DFT results

compound & space group & functional & result \\
\hline
cubic YOF & F-43m & r²SCAN+D4 & volume of the unit cell 155.0 Å³; number of atoms in the cell 12 \\
TaAgKr2Cl6 & Fm-3m & DFT (r2SCAN) & volume of the unit cell (40 atoms) 1107 Å³ \\
WMo3Nb2 & P3m1 & DFT (LDA) & volume of the unit cell 95.01 Å³; number of formula units Z 1 \\
NbB & P21/m & rev-vdW-DF2 & volume of the unit cell 45.56 Å³; number of formula units Z 2; volume per atom 11.39 Å³ \\